Simulation summary

r2SCAN with HSE06 band edges gives the Pm(Cd) defect in Rb₂CdSe₂O₆ (R3̄m) a number of unpaired non-4f electrons (q = +1) of 0.00, a number of unpaired non-4f electrons (q = 0) of 1 and a number of unpaired non-4f electrons (q = -1) of 0.00.